Simulation summary

Cu2Ta4O11 (space group C2/c) was studied in r²SCAN, where its cell volume V (Z = 4) equals 835.7 Å³ and its volume per atom equals 12.29 Å³.
Ni3(PO4)(P2O7) (space group P21/c) was studied in r2SCAN+U, where its cell volume V equals 782.7 Å³ and its number of formula units Z equals 4.
GaAl2P2Sb (space group P3m1) was studied in r²SCAN, where its cell volume V equals 139.3 Å³ and its number of formula units Z equals 1.
Within r2SCAN+rVV10, Sb6O5F8 (space group P1) is found to have a cell volume V of 321.1 Å³, a number of formula units Z of 1 and a volume per atom of 16.90 Å³.
ScZr3S6 (space group C2/m) was studied in r²SCAN, where its cell volume V equals 414.6 Å³ and its number of atoms in the cell equals 20.
Within HSE06, Nb6Pd3Au (space group Amm2) is found to have a cell volume V (20 atoms) of 337.4 Å³.
Pb3TeO6 (space group Cmcm) was studied in rVV10, where its cell volume V (Z = 4) equals 832.9 Å³.
Within PBE, InCu (space group Pm-3m) is found to have a cell volume V (Z = 1) of 36.08 Å³.